[DFT-r2SCAN] V3W2Mo (Cmmm): wavelength of the dip in R(λ) = 400 nm, reflectivity at the dip wavelength = 50 %
[DFT-r2SCAN] ScIrB4 (Pbam): wavelength of the dip in R(λ) = 520 nm, reflectivity at the dip wavelength = 40 %